Simulation summary

Within r²SCAN+D4, GaCH$_{3}$Cl$_{2}$ (C2/m, No. 12) is found to have an enthalpy of formation of -0.7 eV/atom.

Within DFT-r2SCAN, KRuF$_{6}$ (R$\bar{3}$, No. 148) is found to have an enthalpy of formation of -2.4 eV/atom.

Within DFT-r2SCAN, LaOs (P6$_{3}$/mmc, No. 194) is found to have an enthalpy of formation of -0.2 eV/atom.

Pd$_{3}$Tl$_{2}$Se$_{2}$ (R$\bar{3}$m, No. 166) was studied in DFT-r2SCAN, where its enthalpy of formation equals -0.4 eV/atom.

Within DFT (LDA), K4CdSb2 (R-3m) (remark: doubtful: it includes the strain energy of another functional's geometry) is found to have an enthalpy of formation of -0.4 eV/atom.

Cd$_{3}$HgS$_{2}$Se$_{2}$ (Cm, No. 8) was studied in DFT-PBE, where its enthalpy of formation equals -0.5 eV/atom.

Within r²SCAN+D3, Lu2IrH3I2 (Cm) is found to have an enthalpy of formation of -1.0 eV/atom.

NbOBr$_{2}$ (C2, No. 5) was studied in r²SCAN+rVV10, where its enthalpy of formation equals -1.8 eV/atom.

Mg2CoH5 (I4mm) (no spin) was studied in DFT-r2SCAN, where its enthalpy of formation equals -0.3 eV/atom. Measurements on Mg2CoH5 (P4/nmm) find a formation enthalpy of -215 kJ/mol, or -0.279 eV/atom.

Within DFT-PBEsol, Li$_{2}$SnSiS$_{4}$ (Cm, No. 8) is found to have an enthalpy of formation of -0.9 eV/atom.

Within DFT-r2SCAN, MgMn5As4 (P-3m1) is found to have an enthalpy of formation of -0.5 eV/atom.

Within DFT-PBEsol, ZnGeO$_{3}$ (R$\bar{3}$c, No. 167) (remark: doubtful) is found to have an enthalpy of formation of -1.4 eV/atom.